DFT results

Task: estimate the PBE result for MnSnGe (P4/nmm) (remark: not the ground state).
Answer: volume of the conventional unit cell (6 atoms) 112.9 Å³

Task: estimate the r2SCAN result for LuNi₂Si₂ (I4/mmm).
Answer: volume of the conventional unit cell (10 atoms) 142.9 Å³ and volume per atom 14.29 Å³

Q: What does LDA give for chromium sulfide bromide (CrSBr) (Pmmn)?
A: The volume of the conventional unit cell (6 atoms) is 125.4 Å³.

Task: estimate the r2SCAN+rVV10 result for Ba₃Ge₂B₆O₁₆ (P1̄).
Answer: volume of the conventional unit cell 315.9 Å³ and number of atoms in the cell 27

Task: estimate the HSEsol result for Na2Li4AcScP4 (C2/m).
Answer: volume of the conventional unit cell 429.2 Å³ and number of formula units Z 2

Q: What does PBE+D3(BJ) give for B1 sodium hydride?
A: The volume of the conventional unit cell (Z = 4) is 105.0 Å³.

Task: estimate the r2SCAN result for LaLu₂Y₂S₅ (I4/mmm).
Answer: volume of the conventional unit cell 427.0 Å³ and number of atoms in the cell 20

Task: estimate the LDA result for ordered ZnSe₀.₅Te₀.₅ (R3̄m).
Answer: volume of the conventional unit cell (hexagonal axes) 236.3 Å³, number of atoms in the cell 12 and volume per atom 19.69 Å³

Q: What does r2SCAN give for B2 IrGa?
A: The volume of the conventional unit cell (2 atoms) is 27.74 Å³ and the volume per atom is 13.87 Å³.

Q: What does AM05 give for Mo2RuAl9 (P312)?
A: The volume of the conventional unit cell is 177.7 Å³, the number of formula units Z is 1 and the volume per atom is 14.81 Å³.

Task: estimate the PET-OMat-S (machine-learned potential) result for Bi₈O₈Te₃S (P4/mmm).
Answer: volume of the conventional unit cell 402.7 Å³ and number of atoms in the cell 20

Task: estimate the r2SCAN+rVV10 result for sodium hexafluorobismuthate (NaBiF₆) (R3̄).
Answer: volume of the conventional unit cell (hexagonal axes, Z = 3) 353.3 Å³

Q: What does PBEsol+D3(BJ) give for Cu3ClI2 (Imm2)?
A: The volume of the conventional unit cell is 280.3 Å³ and the number of atoms in the cell is 12.

Task: estimate the r2SCAN result for UPb (I4₁/amd).
Answer: volume of the conventional unit cell (8 atoms) 235.0 Å³

Q: What does SevenNet-l3i5 (machine-learned potential) give for MgCd₃Sn₂O₈ (Pm)?
A: The volume of the conventional unit cell is 178.7 Å³ and the number of formula units Z is 1.

Q: What does PBE give for Al₂Ta₄O₁₃ (C2/m)?
A: The volume of the conventional unit cell (38 atoms) is 490.2 Å³.

Q: What does PBE+D3(BJ) give for AgGaSSe (Pm)?
A: The volume of the conventional unit cell (8 atoms) is 151.4 Å³.

Task: estimate the PBEsol result for HfMoSi (Pnma).
Answer: volume of the conventional unit cell (Z = 4) 194.1 Å³

Task: estimate the PBEsol result for Mg₃CdS₄ (P4̄m2).
Answer: volume of the conventional unit cell 184.3 Å³, number of formula units Z 1 and volume per atom 23.04 Å³

Task: estimate the r2SCAN result for Sr2BaBN3 (P4/mmm).
Answer: volume of the conventional unit cell (7 atoms) 133.8 Å³ and volume per atom 19.11 Å³

Task: estimate the r2SCAN+rVV10 result for BrF3 (P212121).
Answer: volume of the conventional unit cell 244.5 Å³, number of formula units Z 4 and volume per atom 15.28 Å³

Q: What does PBE give for TiPdSi (F222)?
A: The volume of the conventional unit cell is 366.0 Å³, the number of atoms in the cell is 24 and the volume per atom is 15.25 Å³.

Task: estimate the HSE12s+SOC result for Zr2AgAs4 (P-4m2).
Answer: volume of the conventional unit cell 138.5 Å³ and number of formula units Z 1

Task: estimate the PBEsol result for In2Ga3AlNP5 (Cm).
Answer: volume of the conventional unit cell (24 atoms) 481.8 Å³ and volume per atom 20.08 Å³